| Formula | Symmetry | Theory | Remark | Result |
|---|---|---|---|---|
| TiPBr | P3m1 | MACE-MPA-0+D3(BJ) (machine-learned potential) | - | unit cell volume (3 atoms) 68.17 Å³ |
| Pt2La2IBr | C2/m | PET-OMat-S+D3(BJ) (machine-learned potential) | - | unit cell volume 733.5 Å³; number of formula units Z 4; volume per atom 30.56 Å³ |
| PdSiS3 | C2/m | r2SCAN | - | unit cell volume (Z = 4) 444.0 Å³ |
| NiNaKF4 | Fmm2 | SevenNet-l3i5+D3(BJ) (machine-learned potential) | - | unit cell volume (Z = 4) 399.5 Å³; volume per atom 14.27 Å³ |
| IrTaGe | F-43m | PBEsol | - | unit cell volume (Z = 4) 211.9 Å³; volume per atom 17.66 Å³ |
| AlIn3SbAs3 | Amm2 | PET-OMat-S (machine-learned potential) | - | unit cell volume 474.9 Å³; number of formula units Z 2 |
| Al2Au2C3 | R3m | PET-MAD-S 1.6 (machine-learned potential) | - | unit cell volume (hexagonal axes, Z = 3) 280.2 Å³ |
| MoRbSeO6 | P312 | PBEsol | - | unit cell volume 142.0 Å³; number of formula units Z 1; volume per atom 15.78 Å³ |
| Na2ZnSnS4 | I-42m | HSE06 | - | unit cell volume (Z = 2) 400.2 Å³ |
| Ni2HfLuP2 | P6_3/mmc | r2SCAN | - | unit cell volume (12 atoms) 181.1 Å³ |
| Bi2S2Se | Immm | LDA | - | unit cell volume 296.0 Å³; number of formula units Z 2; volume per atom 29.60 Å³ |
| Ti3P-type Ta3Si | - | PBEsol | - | unit cell volume (32 atoms) 529.0 Å³ |
| GaBaN | C2/m | r2SCAN | - | unit cell volume 282.6 Å³; number of formula units Z 4 |
| KInSe2 | I-4m2 | PBEsol | - | unit cell volume 229.8 Å³; number of formula units Z 2 |
| Cs2SiAs2 | Ibam | r2SCANh | - | unit cell volume (20 atoms) 719.8 Å³; volume per atom 35.99 Å³ |
| zirconium tetrachloride (ZrCl4) | P2/c | PBE+D3(BJ) | - | unit cell volume 272.4 Å³; number of formula units Z 2 |
| CuCrF8 | Cmcm | r2SCAN+U+rVV10 | - | unit cell volume 1013 Å³; number of formula units Z 8 |
| BeCs2Se2 | Cmmm | r2SCAN+rVV10 | - | unit cell volume (10 atoms) 353.8 Å³ |
| wurtzite boron phosphide | - | PBEsol | - | unit cell volume (4 atoms) 46.20 Å³ |
| Ag3CuCl2Br2 | R-3m | LDA | - | unit cell volume (hexagonal axes, Z = 3) 460.5 Å³ |
| GaMn | Pm-3m | SevenNet-l3i5 (machine-learned potential) | not the ground state | unit cell volume (2 atoms) 25.99 Å³ |
| MoOsZn4 | F-43m | r2SCAN | - | unit cell volume (Z = 4) 320.4 Å³ |
| beryllium bromide (BeBr2) | P3_121 | SevenNet-l3i5 (machine-learned potential) | - | unit cell volume 241.7 Å³; number of atoms in the cell 9; volume per atom 26.86 Å³ |
| tetragonal calcium disilicide | - | PBEsol | - | unit cell volume (Z = 4) 239.8 Å³; volume per atom 19.98 Å³ |